Calculated properties

Calculations on the manganese mononitride (110) surface in I4/m, No. 87 (5.3 Å film) with HSE06 yield a calculated band-gap energy of 0.0 eV.
With r²SCAN+rVV10, we obtain for thallium silver sulfide (Tl3AgS2) in C2/m, No. 12 an energy above the convex hull of 38 meV atom⁻¹, a cohesive energy of 3.04 eV/atom, a density of 7.96 g/cm^3 and a formation enthalpy with spin-orbit coupling of -0.256 eV/atom.
With r²SCAN, we obtain for CaBiTeO6 in P-31c, No. 163 a bulk elastic modulus of 92 GPa.
Calculations on lanthanum iridium silicide (LaIr4Si2) in P42/mnm, No. 136 with r²SCAN yield an ω_p of 3.46 eV, an rms electron group velocity at E_F of 3.92 ×10⁵ m/s, a λ × ρ_0 of 17.9 ×10⁻¹⁶ Ω m², a ħω_p,min of 2.85 eV, an ω_p,max of 4.44 eV and a ρ × λ (best axis) of 10.5 ×10⁻¹⁶ Ω m².